DFT results

With r2SCAN, with a whole hole, we obtain for Ba₃Te₂O₉ (space group P6₃/mmc, #194) (element: O, hole: whole) a first-inflection energy of the oxygen K absorption edge with a full 1s core hole of 530.6 eV, a photon energy of the first O K-edge NEXAFS peak (FCH) of 531.2 eV, a cross-section σ at the first oxygen K-edge NEXAFS peak with a full 1s hole of 1.016 Mb and a photon energy of the most intense O 1s NEXAFS resonance with a full core hole of 535.4 eV.